DFT results

Q: What does r²SCAN give for BaCO3 [R3m, rhombohedral]?
A: The average Bader volume of Ba is 24.4 Å^3, the average Bader volume of C is 3.5 Å^3 and the average Bader volume of O is 15.7 Å^3.

Task: estimate the r²SCAN result for ThSi2-type YSi2.
Answer: average Bader volume of Y 15.6 Å^3 and average Bader volume of Si 20.9 Å^3

Task: estimate the r2SCAN+U result for quadruple perovskite BiMn7O12 [C2/m, monoclinic].
Answer: average Bader volume of Bi 15.7 Å^3, average Bader volume of Mn 8.2 Å^3 and average Bader volume of O 11.3 Å^3

Q: What does r²SCAN give for Ca6Sn2P [P-62m, hexagonal]?
A: The average Bader volume of Ca is 17.2 Å^3, the average Bader volume of Sn is 59.3 Å^3 and the average Bader volume of P is 46.0 Å^3.

Q: What does r2SCAN+rVV10 give for C2H2BrN3Zn [P21/c, monoclinic]?
A: The average Bader volume of Zn is 12.4 Å^3, the average Bader volume of C is 8.8 Å^3, the average Bader volume of N is 13.6 Å^3, the average Bader volume of H is 6.1 Å^3 and the average Bader volume of Br is 43.1 Å^3.

Task: estimate the r2SCAN+rVV10 result for BaSrNi3 [P3m1].
Answer: average Bader volume of Ba 37.9 Å^3, average Bader volume of Sr 38.7 Å^3 and average Bader volume of Ni 17.2 Å^3

Q: What does r²SCAN give for MnAlGe [Cm, monoclinic]?
A: The average Bader volume of Mn is 14.2 Å^3, the average Bader volume of Al is 9.5 Å^3 and the average Bader volume of Ge is 19.0 Å^3.

Q: What does r²SCAN give for Fe2Co3Pt3 [Pmmm, orthorhombic]?
A: The average Bader volume of Fe is 10.0 Å^3, the average Bader volume of Co is 10.7 Å^3 and the average Bader volume of Pt is 17.5 Å^3.

Task: estimate the r²SCAN result for La2PdGa10 [I4/mmm].
Answer: average Bader volume of La 23.2 Å^3, average Bader volume of Pd 19.8 Å^3 and average Bader volume of Ga 18.8 Å^3

Q: What does r²SCAN give for Ca3Ni6PdB2 [R-3m, rhombohedral]?
A: The average Bader volume of Ca is 12.7 Å^3, the average Bader volume of Ni is 14.6 Å^3, the average Bader volume of Pd is 22.3 Å^3 and the average Bader volume of B is 8.0 Å^3.

Task: estimate the r²SCAN result for BaAg2HfF8 [P2/m].
Answer: average Bader volume of Ag 20.7 Å^3, average Bader volume of Ba 24.5 Å^3, average Bader volume of Hf 9.8 Å^3 and average Bader volume of F 14.7 Å^3

Q: What does r²SCAN give for Nb2B [I4/mcm, tetragonal]?
A: The average Bader volume of Nb is 14.7 Å^3 and the average Bader volume of B is 11.8 Å^3.

Q: What does r²SCAN give for La2Pd3InSn4 [P-4m2, tetragonal]?
A: The average Bader volume of La is 24.1 Å^3, the average Bader volume of Pd is 23.2 Å^3, the average Bader volume of In is 22.7 Å^3 and the average Bader volume of Sn is 24.0 Å^3.

Task: estimate the r²SCAN result for NiIrS4 [P21/c, monoclinic].
Answer: average Bader volume of Ni 10.3 Å^3, average Bader volume of Ir 15.2 Å^3 and average Bader volume of S 16.8 Å^3

Q: What does r²SCAN give for Y3Sc3CuTe2 [P-62m, hexagonal]?
A: The average Bader volume of Y is 19.7 Å^3, the average Bader volume of Sc is 17.5 Å^3, the average Bader volume of Cu is 32.5 Å^3 and the average Bader volume of Te is 38.5 Å^3.

Task: estimate the r2SCAN+rVV10 result for Sr3InAs3 [Cmce].
Answer: average Bader volume of Sr 21.1 Å^3, average Bader volume of In 20.5 Å^3 and average Bader volume of As 42.6 Å^3

Task: estimate the r²SCAN result for chalcopyrite Ga2AsP [I-42d, tetragonal].
Answer: average Bader volume of Ga 15.7 Å^3, average Bader volume of As 28.2 Å^3 and average Bader volume of P 26.2 Å^3

Task: estimate the r²SCAN result for Sc12AgAl3 [P4/mmm, tetragonal].
Answer: average Bader volume of Sc 15.9 Å^3, average Bader volume of Ag 37.2 Å^3 and average Bader volume of Al 36.7 Å^3

Task: estimate the r²SCAN result for Ag2InF6 [P21/c].
Answer: average Bader volume of Ag 17.6 Å^3, average Bader volume of In 11.3 Å^3 and average Bader volume of F 15.3 Å^3

Task: estimate the r2SCAN+rVV10 result for Sr2SnBi2 [P4/mbm, tetragonal].
Answer: average Bader volume of Sr 21.6 Å^3, average Bader volume of Sn 42.3 Å^3 and average Bader volume of Bi 42.8 Å^3

Q: What does r²SCAN give for Sr2Ru3O10 [P-1, triclinic]?
A: The average Bader volume of Sr is 16.5 Å^3, the average Bader volume of Ru is 9.5 Å^3 and the average Bader volume of O is 12.3 Å^3.

Q: What does r2SCAN+rVV10 give for CsLiPuS3 [P21/m, monoclinic]?
A: The average Bader volume of Cs is 37.7 Å^3, the average Bader volume of Li is 3.4 Å^3, the average Bader volume of Pu is 19.1 Å^3 and the average Bader volume of S is 34.0 Å^3.

Task: estimate the r2SCAN+rVV10 result for Ag3SnTe2 [C2/m, monoclinic].
Answer: average Bader volume of Ag 22.1 Å^3, average Bader volume of Sn 31.0 Å^3 and average Bader volume of Te 33.6 Å^3

Task: estimate the r²SCAN result for CuAlGeS4 [I-4, tetragonal].
Answer: average Bader volume of Cu 13.9 Å^3, average Bader volume of Al 5.3 Å^3, average Bader volume of Ge 12.9 Å^3 and average Bader volume of S 27.7 Å^3

Q: What does r2SCAN+rVV10 give for Cs2CeAg2S4 [C2/m, monoclinic]?
A: The average Bader volume of Cs is 35.6 Å^3, the average Bader volume of Ag is 19.2 Å^3, the average Bader volume of Ce is 18.6 Å^3 and the average Bader volume of S is 28.6 Å^3.

Task: estimate the r²SCAN result for Co2HfGa [Fm-3m].
Answer: average Bader volume of Co 14.0 Å^3, average Bader volume of Hf 12.7 Å^3 and average Bader volume of Ga 13.8 Å^3

Task: estimate the r²SCAN result for Sr2Zn3Al [Fmmm].
Answer: average Bader volume of Sr 20.8 Å^3, average Bader volume of Zn 28.4 Å^3 and average Bader volume of Al 27.4 Å^3

Task: estimate the r²SCAN result for La2Pd2Al [C2/c, monoclinic].
Answer: average Bader volume of La 23.4 Å^3, average Bader volume of Pd 25.3 Å^3 and average Bader volume of Al 18.8 Å^3

Q: What does r²SCAN give for GdBi2O4Cl [P4/mmm, tetragonal]?
A: The average Bader volume of Gd is 13.9 Å^3, the average Bader volume of Bi is 20.1 Å^3, the average Bader volume of O is 13.3 Å^3 and the average Bader volume of Cl is 28.7 Å^3.

Q: What does r2SCAN+rVV10 give for RbYCuBr5 [C2/c, monoclinic]?
A: The average Bader volume of Rb is 29.3 Å^3, the average Bader volume of Y is 14.8 Å^3, the average Bader volume of Cu is 16.1 Å^3 and the average Bader volume of Br is 39.8 Å^3.

Q: What does r²SCAN give for LaFe3Al9 [C2/m]?
A: The average Bader volume of La is 20.8 Å^3, the average Bader volume of Fe is 19.8 Å^3 and the average Bader volume of Al is 13.7 Å^3.

Task: estimate the r²SCAN result for Nb3V8Pt [R3m].
Answer: average Bader volume of Nb 16.5 Å^3, average Bader volume of V 13.0 Å^3 and average Bader volume of Pt 23.5 Å^3